Simulation summary

lithium strontium scandium chloride (LiSrScCl6) (space group P-31c); r2SCAN+rVV10 shifted to the HSE06 gap; n∞: 1.74; ε_inf: 3.02; refractive index at 589 nm: 1.77; optical birefringence (λ → ∞): 0.005; birefringence Δn at 589 nm: 0.005; Abbe value: 37
SrSnBr4 (space group P2/m); r2SCAN+rVV10 shifted to the HSE06 gap; n∞: 2.02; ε_inf: 4.10; refractive index at 589 nm: 2.11; optical birefringence (λ → ∞): 0.086; birefringence Δn at 589 nm: 0.096; Abbe value: 15
BaVO6P (space group P2_1/c); r2SCAN shifted to the HSE06 gap; n∞: 1.90; ε_inf: 3.60; refractive index at 589 nm: 1.95; optical birefringence (λ → ∞): 0.115; birefringence Δn at 589 nm: 0.130; Abbe value: 25
potassium lanthanum telluride (KLaTe4) (space group P4/nbm); r2SCAN+rVV10 shifted to the HSE06 gap; n∞: 2.93; ε_inf: 8.56; refractive index at 589 nm: 4.07; optical birefringence (λ → ∞): 0.787; birefringence Δn at 589 nm: 1.790; direct absorption edge (α = 1 μm⁻¹): 1.93 eV
C7H3BaNO4 (space group C2/c); r2SCAN+rVV10 shifted to the HSE06 gap; n∞: 1.79; ε_inf: 3.19; refractive index at 589 nm: 1.82; optical birefringence (λ → ∞): 0.204; birefringence Δn at 589 nm: 0.230; Abbe value: 27
zinc indium aluminum telluride (ZnInAlTe4) (space group I-4); r2SCAN shifted to the HSE06 gap+SOC; n∞: 2.82; ε_inf: 7.95; refractive index at 589 nm: 3.26; optical birefringence (λ → ∞): 0.002; birefringence Δn at 589 nm: 0.076; direct absorption edge (α = 1 μm⁻¹): 1.82 eV
divanadium trioxide (V2O3) (space group P1); r2SCAN+U shifted to the HSE06 gap; n∞: 2.34; ε_inf: 5.46; refractive index at 589 nm: 2.44; optical birefringence (λ → ∞): 0.071; birefringence Δn at 589 nm: 0.086; Abbe value: 16
SnCs2SeS2 (space group C2/m); r2SCAN+rVV10 shifted to the HSE06 gap; n∞: 2.02; ε_inf: 4.07; refractive index at 589 nm: 2.11; optical birefringence (λ → ∞): 0.163; birefringence Δn at 589 nm: 0.202; Abbe value: 15
rubidium yttrium telluride (RbYTe2) (space group P6_3/mmc); r2SCAN shifted to the HSE06 gap+SOC; n∞: 2.44; ε_inf: 5.97; refractive index at 589 nm: 2.73; optical birefringence (λ → ∞): 0.129; birefringence Δn at 589 nm: 0.234; direct absorption edge (α = 1 μm⁻¹): 2.67 eV
PrCd3P3 (space group P63/mmc); r2SCAN shifted to the HSE06 gap; n∞: 3.36; ε_inf: 11.3; refractive index at 589 nm: 4.34; optical birefringence (λ → ∞): 0.109; birefringence Δn at 589 nm: 0.105; direct absorption edge (α = 1 μm⁻¹): 1.65 eV
rubidium thallium zirconium sulfide (RbTlZrS3) (space group P2_1/m); r2SCAN+rVV10 shifted to the HSE06 gap; n∞: 2.54; ε_inf: 6.48; refractive index at 589 nm: 2.86; optical birefringence (λ → ∞): 0.215; birefringence Δn at 589 nm: 0.307; direct absorption edge (α = 1 μm⁻¹): 2.13 eV
magnesium nickel tantalum oxide (Mg2Ni2Ta2O9) (space group P-3c1); r2SCAN+U shifted to the HSE06 gap; n∞: 2.01; ε_inf: 4.03; refractive index at 589 nm: 2.05; optical birefringence (λ → ∞): 0.050; birefringence Δn at 589 nm: 0.054; Abbe value: 37